Calculated properties

Crystal & Space group & Functional & Result \\
\hline
MgZr4C3 & R-3m & DFT-r2SCAN & unit cell volume (hexagonal axes, 24 atoms) 385.0 Å³ \\
RbIrTe$_{2}$ & R-3m & DFT-r2SCAN & unit cell volume (hexagonal axes, 12 atoms) 353.9 Å³; volume per atom 29.49 Å³ \\
Mg6InSn & P-6m2 & AM05 & volume of the unit cell (8 atoms) 177.5 Å³; volume per atom 22.19 Å³ \\
Rb6Te2SeS & P3 & DFT-HSE06 & cell volume V 420.1 Å³; number of formula units Z 1 \\
HfZrO$_{4}$ (hafnium zirconate) & I4$_{1}$/a & MACE-MPA-0 (machine-learned potential) & unit cell volume 277.0 Å³; number of atoms in the cell 24 \\
BaMgAs2 & I4/mmm & r2SCAN+rVV10 & unit cell volume (Z = 4) 425.8 Å³ \\
CdCu$_{2}$O$_{3}$ & Pmmn & BEEF-vdW & unit cell volume 153.2 Å³; number of atoms in the cell 12 \\
Li$_{2}$PdSb & F-43m & r2SCAN+rVV10 & volume of the unit cell 252.2 Å³; number of atoms in the cell 16; volume per atom 15.76 Å³ \\